formula & symmetry & functional & spectral reflectance R(λ) at 450 nm [%] & spectral reflectance R(λ) at 550 nm [%] & spectral reflectance R(λ) at 633 nm [%] & spectral reflectance R(λ) at 650 nm [%] \\
\hline
tetragonal Pd$_{9}$ZnAl$_{2}$ & P4/mmm, #123 & r2SCAN meta-GGA & 61 & 66 & 61 & 60 \\
B$_2$GeTa$_4$W & I4/mcm & r2SCAN meta-GGA & 49 & 50 & 52 & 52 \\
orthorhombic Mg$_{8}$RuPt$_{2}$ & Immm, #71 & r2SCAN meta-GGA & 55 & 60 & 58 & 59 \\
tetragonal MgHf$_{2}$Ir$_{3}$ & P4/mmm, #123 & r2SCAN meta-GGA & 44 & 51 & 58 & 58 \\
monoclinic Ag$_{2}$Au$_{8}$Al & C2/m, #12 & r2SCAN meta-GGA & 44 & 75 & 87 & 87 \\
orthorhombic La$_{2}$Rh$_{4}$In$_{3}$ & Cmce, #64 & r2SCAN meta-GGA & 48 & 52 & 54 & 54 \\
tetragonal Pt$_{2}$RhSn & P4/mmm, #123 & r2SCAN meta-GGA & 59 & 62 & 64 & 65 \\
Ca3Au4Si2 & C2/m & r2SCAN meta-GGA & 55 & 60 & 60 & 60 \\
ZrTiSbAs & P-6m2 & r2SCAN meta-GGA & 47 & 49 & 48 & 48 \\
hexagonal Mo$_{2}$FeCo$_{3}$ & P6$_{3}$/mmc, #194 & r2SCAN meta-GGA & 60 & 61 & 60 & 61 \\
monoclinic Li$_{3}$AgHg & C2/c, #15 & r2SCAN meta-GGA & 69 & 75 & 75 & 76 \\
tetragonal Mg$_{4}$RhGa & I4/mcm, #140 & r2SCAN meta-GGA & 55 & 69 & 71 & 70 \\
tetragonal La$_{2}$Pd$_{4}$AuAs$_{3}$ & P$\bar{4}$m2, #115 & r2SCAN meta-GGA & 44 & 44 & 43 & 44 \\
tetragonal ordered In$_{0.5}$Ga$_{2.5}$Sn$_{2}$ & P4/mmm, #123 & r2SCAN meta-GGA & 90 & 88 & 88 & 88 \\
Ca5YbO6 & C2/m & r2SCAN meta-GGA & 9 & 9 & 9 & 9 \\
NbW2 & Fmmm & r2SCAN meta-GGA & 54 & 56 & 60 & 60 \\
tetragonal Y$_{4}$ZrN$_{5}$ & I4/m, #87 & r2SCAN meta-GGA & 25 & 16 & 7 & 6 \\
As$_2$Ni$_4$Tb & P4$_2$/mnm & r2SCAN meta-GGA & 43 & 47 & 53 & 53 \\
tetragonal SrRh$_{2}$Ga$_{2}$B & P4/mmm, #123 & r2SCAN meta-GGA & 43 & 40 & 39 & 43 \\
monoclinic Pd$_{4}$Au$_{5}$Bi & C2/m, #12 & r2SCAN meta-GGA & 55 & 61 & 65 & 65 \\
orthorhombic NiRu$_{4}$Ir & Amm2, #38 & r2SCAN meta-GGA & 72 & 71 & 70 & 70 \\
monoclinic La$_{3}$Ni$_{2}$In$_{3}$ & C2/m, #12 & r2SCAN meta-GGA & 53 & 54 & 55 & 56 \\
trigonal TiTeS & P3m1, #156 & r2SCAN+rVV10 & 35 & 41 & 37 & 37 \\
NbNiRuZn & I-4m2 & r2SCAN meta-GGA & 57 & 60 & 59 & 59 \\
tetragonal VPdPt$_{2}$ & P4/mmm, #123 & r2SCAN meta-GGA & 69 & 69 & 62 & 62 \\
orthorhombic SnTaV$_{2}$O$_{8}$ & Cmmm, #65 & r2SCAN+U & 21 & 20 & 19 & 18 \\
rhombohedral Mg$_{4}$PtSi$_{2}$ & R$\bar{3}$m, #166 & r2SCAN meta-GGA & 45 & 41 & 36 & 36 \\
orthorhombic Ti$_{5}$VRu$_{6}$ & Immm, #71 & r2SCAN meta-GGA & 64 & 61 & 59 & 59 \\
hexagonal Mn$_{4}$InGeC$_{2}$ & P$\bar{6}$m2, #187 & r2SCAN meta-GGA & 51 & 54 & 55 & 54 \\
monoclinic Y$_{2}$Ru$_{2}$Ga$_{2}$C & C2/m, #12 & r2SCAN meta-GGA & 47 & 49 & 51 & 51 \\
Ba4LaSe5 & I4/mmm & r2SCAN+rVV10 & 18 & 13 & 11 & 10 \\
TmNiGa4 & Cmcm & r2SCAN meta-GGA & 61 & 61 & 62 & 62 \\